Simulation summary

Task: estimate the PBEsol+DMFT result for Cu2Se3 [R-3m] (on the lattice of Cu2Te3).
Answer: electronic specific heat coefficient 6.610 mJ/(mol K²)

Task: estimate the PBEsol+DMFT result for Cr2Rh9V [P-3m1].
Answer: electronic specific heat coefficient 84.42 mJ/(mol K²)

Task: estimate the PBEsol+DMFT result for Ni5V [Cmmm].
Answer: electronic specific heat coefficient 19.182 mJ/(mol K²)

Task: estimate the PBEsol+DMFT result for Ca2IrNi3P4 [P-4m2].
Answer: electronic specific heat coefficient 16.53 mJ/(mol K²)